Y4SbPS2 (P2/m)
functional: r²SCAN
average Bader volume of Y: 15.7 Å^3
average Bader volume of Sb: 37.7 Å^3
average Bader volume of P: 31.5 Å^3
average Bader volume of S: 29.0 Å^3

GaHfTa2N2 (P6_3/mmc, hexagonal)
functional: r²SCAN
average Bader volume of Ga: 17.7 Å^3
average Bader volume of Hf: 10.3 Å^3
average Bader volume of Ta: 14.7 Å^3
average Bader volume of N: 10.6 Å^3

RbGdHgSe3 (Cmcm, orthorhombic)
functional: r2SCAN+rVV10
average Bader volume of Rb: 28.1 Å^3
average Bader volume of Gd: 17.4 Å^3
average Bader volume of Hg: 24.1 Å^3
average Bader volume of Se: 35.9 Å^3

Ni12Al3Si (P4/mmm, tetragonal)
functional: r²SCAN
average Bader volume of Ni: 12.3 Å^3
average Bader volume of Al: 5.0 Å^3
average Bader volume of Si: 10.7 Å^3

In3Ga3Bi (R-3, rhombohedral)
functional: r²SCAN
average Bader volume of In: 25.2 Å^3
average Bader volume of Ga: 20.9 Å^3
average Bader volume of Bi: 31.5 Å^3

SrBiF5 (Pbcm, orthorhombic)
functional: r²SCAN
average Bader volume of Sr: 16.1 Å^3
average Bader volume of Bi: 19.3 Å^3
average Bader volume of F: 14.3 Å^3

Ti2Mn2Ir2AlSi (P-4m2, tetragonal)
functional: r²SCAN
average Bader volume of Ti: 8.7 Å^3
average Bader volume of Mn: 12.6 Å^3
average Bader volume of Ir: 22.8 Å^3
average Bader volume of Al: 5.3 Å^3
average Bader volume of Si: 11.8 Å^3

C12H17NO4 (C2/c, monoclinic)
functional: r2SCAN+rVV10
average Bader volume of C: 9.6 Å^3
average Bader volume of H: 5.6 Å^3
average Bader volume of O: 17.0 Å^3
average Bader volume of N: 7.3 Å^3

CrTiO4 (P2_1/c, monoclinic)
functional: r2SCAN+U
average Bader volume of Cr: 6.8 Å^3
average Bader volume of Ti: 6.7 Å^3
average Bader volume of O: 11.5 Å^3

La2Ag3ZnSn4 (P-4m2)
functional: r²SCAN
average Bader volume of La: 25.1 Å^3
average Bader volume of Ag: 22.8 Å^3
average Bader volume of Zn: 18.1 Å^3
average Bader volume of Sn: 26.7 Å^3

C26H30N8NiS4 (P-1, triclinic)
functional: r2SCAN+rVV10
average Bader volume of Ni: 14.1 Å^3
average Bader volume of C: 9.8 Å^3
average Bader volume of N: 16.4 Å^3
average Bader volume of H: 6.2 Å^3
average Bader volume of S: 26.2 Å^3

Pd8As2Te (C2/m)
functional: r²SCAN
average Bader volume of Pd: 16.1 Å^3
average Bader volume of As: 13.9 Å^3
average Bader volume of Te: 20.4 Å^3

BaLaRh4 (F-43m, cubic)
functional: r²SCAN
average Bader volume of Ba: 20.9 Å^3
average Bader volume of La: 19.9 Å^3
average Bader volume of Rh: 18.8 Å^3

YTa2Fe3 (P4/mmm, tetragonal)
functional: r²SCAN
average Bader volume of Y: 15.7 Å^3
average Bader volume of Ta: 14.8 Å^3
average Bader volume of Fe: 16.4 Å^3

GaAl3As4 (P-43m)
functional: r²SCAN
average Bader volume of Ga: 16.6 Å^3
average Bader volume of Al: 7.4 Å^3
average Bader volume of As: 36.0 Å^3

Nd2BiO2 (I4/mmm, tetragonal)
functional: r²SCAN
average Bader volume of Nd: 19.0 Å^3
average Bader volume of Bi: 46.8 Å^3
average Bader volume of O: 13.7 Å^3

LiFeSiO4 (Pc, monoclinic)
functional: r2SCAN+U
average Bader volume of Li: 3.1 Å^3
average Bader volume of Fe: 9.7 Å^3
average Bader volume of Si: 2.8 Å^3
average Bader volume of O: 16.9 Å^3

Co2O3F (Cmce, orthorhombic)
functional: r2SCAN+U
average Bader volume of Co: 7.3 Å^3
average Bader volume of O: 11.1 Å^3
average Bader volume of F: 10.8 Å^3

KRh(SeO4)2 (R-3, rhombohedral)
functional: r²SCAN
average Bader volume of K: 21.2 Å^3
average Bader volume of Rh: 11.6 Å^3
average Bader volume of Se: 8.5 Å^3
average Bader volume of O: 15.1 Å^3

Bi4Co6O19 (R3, rhombohedral)
functional: r2SCAN+U
average Bader volume of Bi: 16.2 Å^3
average Bader volume of Co: 6.4 Å^3
average Bader volume of O: 11.0 Å^3

AgNiCoF6 (C2/c)
functional: r2SCAN+U
average Bader volume of Ag: 19.1 Å^3
average Bader volume of Ni: 8.9 Å^3
average Bader volume of Co: 7.5 Å^3
average Bader volume of F: 13.9 Å^3

Mg6Pt2Au (P-3m1)
functional: r²SCAN
average Bader volume of Mg: 6.5 Å^3
average Bader volume of Pt: 44.4 Å^3
average Bader volume of Au: 34.6 Å^3

Sr2TiMoO6 (C2/m, monoclinic)
functional: r2SCAN+U
average Bader volume of Sr: 15.7 Å^3
average Bader volume of Ti: 6.7 Å^3
average Bader volume of Mo: 10.1 Å^3
average Bader volume of O: 12.6 Å^3

IrI4 (C2/m, monoclinic)
functional: r2SCAN+rVV10
average Bader volume of Ir: 18.4 Å^3
average Bader volume of I: 40.3 Å^3